Calculated properties

crystal, symmetry, theory, result
Ca2IrPtZn, No. 44, r2SCAN, shortest Ir–Zn distance 2.53 angstrom; shortest Pt–Zn distance 2.62 angstrom; shortest Ca–Ir distance 3.00 angstrom
Ba2CuAgC, No. 123, MACE-MPA-0 (machine-learned potential), lowest optical phonon frequency at Γ (imaginary shown as negative) 32.47 cm^-1